DFT results

C2H8N4O3 [P21/c] was studied in vdW-DF-C09 (remark: doubtful), where its hole mass (harmonic mean over directions) equals 4.978 m_e.
Within GLLB-SC, Pb4H6Cl10Si4 [P-1] (-1.2% [100] uniaxial strain) (remark: doubtful) is found to have a hole mass (harmonic mean over directions) of 6.694 m_e.
Within LDA, C4F6 [R-3m] (at p = 3 GPa) (remark: doubtful) is found to have a hole mass (harmonic mean over directions) of 5.365 m_e.
CaGaTaO5 [C2/c] was studied in r2SCAN+D3(BJ), where its hole mass (harmonic mean over directions) equals 2.369 m_e.
Within vdW-DF2, CsGeSbI6 [P312] (remark: doubtful: it relaxed to a cell whose proportions differ from the given one's by over 8%) is found to have a hole mass (harmonic mean over directions) of 1.863 m_e.
Pb2I3Br [P-3m1] was studied in PBEsol, where its hole mass (harmonic mean over directions) equals 0.691 m_e, its elastic constant C11 equals -80.87 GPa, its elastic constant C12 equals 173.5 GPa, its elastic constant C13 equals 6.49 GPa and its elastic constant C33 equals 25.85 GPa.
C2H10N2O5 [P21212] (biaxially strained by +0.8% in the (100) plane) was studied in rVV10, where its hole mass (harmonic mean over directions) equals 4.404 m_e, its energy relative to the unstrained cell equals 0.180 meV/atom and its mean in-plane stress, positive in tension equals 0.441 GPa.
Within PBEsol, Al4ZrGeS10 [Amm2] is found to have a hole mass (harmonic mean over directions) of 0.515 m_e.
Mg2Zn3S3Te2 [R3m] was studied in r2SCAN, where its hole mass (harmonic mean over directions) equals 0.342 m_e.
Within PBEsol, SnGeSi4N8 [Pm] (-1% [100] uniaxial strain) (remark: doubtful) is found to have a hole mass (harmonic mean over directions) of 1.501 m_e.
K3SeO4F [I4/mcm] ([100], [001] shear strain component = +2.25%) was studied in PBEsol (remark: doubtful), where its hole mass (harmonic mean over directions) equals 2.945 m_e.
Ba4H4AtCl3 [I4mm] was studied in PBEsol, where its hole mass (harmonic mean over directions) equals 0.941 m_e, its shear modulus (Hill average) equals 12.21 GPa, its Young's modulus (Hill average) equals 31.98 GPa, its highest zone-centre vibration of the computed cell equals 886.7 cm⁻¹, its energy of mixing from BaHAt and BaHCl in the P4/nmm structure equals 43.74 meV/atom and its Poisson's ratio (Hill average) equals 0.309.